Task: estimate the GGA-PBEsol result for manganese monoselenide (MnSe) (P63/mmc) (remark: not the ground state).
Answer: volume of the conventional unit cell (4 atoms) 69.20 Å³

Task: estimate the HISS result for AuCu3-type UIn3 (remark: not the ground state).
Answer: volume of the conventional unit cell (Z = 1) 100.8 Å³ and volume per atom 25.21 Å³

Task: estimate the r2SCAN+rVV10 result for VPtS3Se (Pm).
Answer: volume of the conventional unit cell (6 atoms) 115.3 Å³

Task: estimate the GGA-PBEsol result for MoSi2-type Cr2Al.
Answer: volume of the conventional unit cell 73.48 Å³ and number of atoms in the cell 6

Task: estimate the PBE+U result for GdAg3Al7 (R-3c).
Answer: volume of the conventional unit cell (hexagonal axes, Z = 6) 1228 Å³

Q: What does GGA-PBE give for carborundum (SiC) (P63/mmc)?
A: The volume of the conventional unit cell (4 atoms) is 34.15 Å³.

Task: estimate the BLYP result for Ce2O3 (P-3m1).
Answer: volume of the conventional unit cell 81.40 Å³, number of atoms in the cell 5 and volume per atom 16.28 Å³

Q: What does revPBE+D3 give for antifluorite dipotassium selenide?
A: The volume of the conventional unit cell is 444.1 Å³ and the number of atoms in the cell is 12.

Task: estimate the r²SCAN result for Ni5AlSb (P4/mmm).
Answer: volume of the conventional unit cell 90.09 Å³, number of formula units Z 1 and volume per atom 12.87 Å³

Task: estimate the r²SCAN result for Mo3NiB3 (Cmcm).
Answer: volume of the conventional unit cell (28 atoms) 286.7 Å³

Task: estimate the DFT-LDA result for Ir3Ge7-type trimolybdenum heptaantimonide.
Answer: volume of the conventional unit cell (40 atoms) 852.0 Å³ and volume per atom 21.30 Å³

Task: estimate the GGA-PBEsol result for chalcopyrite magnesium silicon arsenide.
Answer: volume of the conventional unit cell 374.1 Å³ and number of atoms in the cell 16

Q: What does r2SCAN+U give for Ba2SrFe2O6 (I4/mmm)?
A: The volume of the conventional unit cell (22 atoms) is 327.8 Å³.

Q: What does HSE give for TiMoAl4 (Amm2)?
A: The volume of the conventional unit cell is 183.0 Å³, the number of formula units Z is 2 and the volume per atom is 15.25 Å³.

Task: estimate the r²SCAN result for WOs2Ni (P4/mmm).
Answer: volume of the conventional unit cell (4 atoms) 54.41 Å³

Task: estimate the r²SCAN result for MnRhPt6 (P4/mmm).
Answer: volume of the conventional unit cell 119.9 Å³ and number of atoms in the cell 8